First-principles data

## HfZr3Pt2N2 [P3m1]
DFT (PBEsol) results
lowest Γ-point phonon frequency excluding acoustic modes (imaginary reported as negative): 56.52 cm-1